DFT results

* TlCeSn2Br8 (space group P2/m): r2SCAN+U magnetization 0.026 T
* orthorhombic Sc$_{11}$Ni$_{4}$In$_{9}$ (space group Cmmm): r2SCAN meta-GGA magnetization 0.018 T, electron spin polarisation at ε$_{F}$ -6 %